cubic Zr-Ir-Pd-Al compound ZrIrPdAl (No. 216) by r2SCAN => unscreened Drude plasma energy 4.66 eV, lowest plasmon energy 15.67 eV, solar energy absorption of an opaque layer 47 %, daylight transmittance of a 10 nm film 39 %, interband ε$_{2}$ averaged over 800–2500 nm 33
tetragonal GdBi$_{2}$O$_{4}$F (No. 123) by r2SCAN => Bi 6p orbital occupancy per atom 1.4, centroid of the occupied Bi 6p PDOS (E$_{VBM}$ = 0) -3.42 eV, O 2p orbital occupancy per atom 4.9, centroid of the occupied O 2p PDOS (E$_{VBM}$ = 0) -2.35 eV, F 2p orbital occupancy per atom 5.7, centroid of the occupied F 2p PDOS (E$_{VBM}$ = 0) -1.84 eV
tetragonal Zr-Co-Ga compound Zr$_{2}$CoGa$_{8}$ (No. 123) by r2SCAN => elastic constant C$_{11}$ 190 GPa, elastic constant C$_{12}$ 66.2 GPa, elastic constant C$_{13}$ 75.5 GPa, elastic constant C$_{33}$ 197 GPa, elastic constant C$_{44}$ 46.8 GPa, elastic constant C$_{66}$ 50.3 GPa
rhombohedral Ca$_{2}$LaTaO$_{6}$ (calcium lanthanum tantalum oxide) (No. 148), -1.6% biaxial strain in the (0001) plane by PBEsol => strain energy per atom 7.092 meV atom⁻¹, average in-plane stress (tensile positive) -5.047 GPa
Cd(0001)/Nb-terminated Nb$_{2}$AlC(0001) by r²SCAN+rVV10 => ideal work of separation 3.23 J m-2, interfacial distance 2.43 Å
CaAlF5 (P21/c) by DD-RSH-CAM => theoretical minimum direct energy gap less the fundamental gap with the dielectric-dependent range-separated hybrid DD-RSH-CAM 0.00 eV
Zr3Pd2PtAl3 (P-62m) by r2SCAN => interband imaginary permittivity ε″ at 0.5 eV 21, interband imaginary permittivity ε″ at 0.75 eV 31, interband imaginary permittivity ε″ at 1 eV 28, interband imaginary permittivity ε″ at 1.25 eV 30, interband imaginary permittivity ε″ at 1.5 eV 31, interband imaginary permittivity ε″ at 2 eV 26
tetragonal Au-Ag compound AuAg (No. 129) by HSEsol => theoretical energy gap 0.00 eV
tetragonal V-Pt-Ag compound VPt$_{6}$Ag (No. 123) by r2SCAN => maximum local spin magnetic moment μ$_{spin}$ within a sphere 1.17 μB
tetragonal HfGeO$_{4}$ (hafnium germanate) (No. 88), (101) face, O termination above Ge, from the bulk band edges by r2SCAN => surface ionization potential (IP) 8.26 eV
YPtGe (Pnma) by r2SCAN => Y phonon band center 139 cm^-1, Pt phonon band center 92 cm^-1, Ge phonon band center 169 cm^-1
hexagonal PuPtP (plutonium platinum phosphide) (No. 194) by r2SCAN => highest magnetic moment on any atom 4.92 μB, saturation magnetisation μ_0M_s 0.00 T, magnitude of the spin polarisation P at the Fermi energy 0.00 %, FM stabilisation energy against the most favourable competing order -13 meV per magnetic atom
triclinic Bi$_{25}$GaO$_{39}$ (bismuth gallium oxide) (No. 1), Bi-site vacancy, site 1a at 0.25 0.07 0.58 by r²SCAN with HSE06 band edges (remark: further charges may be stable) => (3+/2+) defect level above the top of the valence band 0.17 eV, (3+/2+) defect level below the bottom of the conduction band 3.26 eV, (2+/3-) defect level above the top of the valence band 1.26 eV, (2+/3-) defect level below the bottom of the conduction band 2.17 eV
monoclinic ordered NaInSe$_{0.5}$Te$_{1.5}$ (No. 5) by r2SCAN => min. optical phonon freq. at Γ (imag. as negative) 36.76 cm^-1, average high-frequency dielectric constant 5.497, directionally averaged long-wavelength refractive index 2.345
CaNiIn (C2/m) by r2SCAN => interband imaginary permittivity ε″ at 3 eV 9.9, interband imaginary permittivity ε″ at 5 eV 4.2
NiAs-type scandium monotelluride (No. 194) by PBEsol => bulk elastic modulus 71 GPa